Calculated properties

| Compound | Space group | Functional | Remark | Result |
|---|---|---|---|---|
| K2ClBr | P4/mmm | PBE+D3 | - | unit cell volume 140.4 Å³; number of formula units Z 1 |
| sodium chromium selenide (NaCrSe2) | C2/m | PET-OMat-S (machine-learned potential) | not the ground state | unit-cell volume 169.0 Å³; number of formula units Z 2 |